Calculated properties

Tl2GeCl4F2 (space group C2/m) was studied in r2SCAN+rVV10, where its effective hole mass 11° away from the [10−1] direction equals 0.72 mₑ, its effective hole mass parallel to b equals 1.7 mₑ and its effective hole mass 26° away from the [101] direction equals 3.9 mₑ.